Calculated properties

formula	symmetry	functional	remark	result
samarium nitride	Fm-3m	r2SCAN meta-GGA	has imaginary modes	ε∞ 15.6; refractive index n 3.95; optical anisotropy Δn 0.000; normal-incidence reflectance below the band gap 0.355; αe 6.39 Å³ per formula unit; highest polar LO phonon frequency 441 cm^-1
Ni9InSn2	P-6m2	GGA-PBEsol	-	magnetic moment 0.3 μ_B/atom